Simulation summary

Task: estimate the r²SCAN and r²SCAN+rVV10 result for AgCuInGaTe4 [I-4].
Answer: static dielectric constant 13

Task: estimate the HSE06 result for Si substituting for Ge (4-fold site) in La2Zn4SnGe3 [C222] (1 in 9) (remark: doubtful: it includes the strain energy of another functional's geometry).
Answer: substitutional energy 0.3 eV

Task: estimate the r²SCAN with hybrid band edges result for amorphous Hf2Y2O7 on Si (remark: a learned potential made the glass; this method failed its lab check).
Answer: ΔEc (Hf2Y2O7 relative to Si) 1.878 eV and ΔEv (Si relative to Hf2Y2O7) 3.19 eV

Q: What does the study of a defect in HSE06 (with r²SCAN+rVV10's lattice and size correction) give for a N_S center in π-germanium monosulfide?
A: The EC − ED (HSE06) is 1.50 eV, the HSE06 defect acceptor level above the VBM is 0.55 eV and the depth of the deepest CTL from the closest band edge (HSE06 hybrid functional) is 0.55 eV.

Q: What does SCAN0 give for cinnabar (mercury sulfide) [No. 154]?
A: The calculated energy band gap is 3.4 eV.
When HgS (P3221) is measured, the band gap is 2.1 eV (red HgS).

Q: What does r²SCAN give for the (10-10) surface of YPd2Al [No. 194] (outermost layer 2 Al, subsurface YPd2)?
A: The work function φ is 4.0 eV.

Q: What does r²SCAN+rVV10 give for amorphous Al75Si25 oxide (remark: a learned potential made the glass; this method failed its lab check; its conductivities tend to be low)?
A: The Allen-Feldman thermal conductivity at 600 K is 1.64 W/mK.

Task: estimate the r²SCAN result for CuSnTeO6 [C2/c].
Answer: shear modulus 46.0 GPa, E 119 GPa, negative ratio of transverse to axial strain 0.29, D_calc 6.34 g/cm^3, bulk modulus −V(∂P/∂V) 82.1 GPa and universal anisotropy index A^U 1.9